Computed values

[r2SCAN] BaYMn4P4 [P4/mmm]: formation energy per atom = -0.97 eV per atom